Computed values

[HSE] Rb4BiPa3O12 (#229): calculated fundamental gap including spin–orbit effects = 2.46 eV
[r²SCAN] PdPt9Sb2 (#123): calculated fundamental gap including spin–orbit effects = 0.00 eV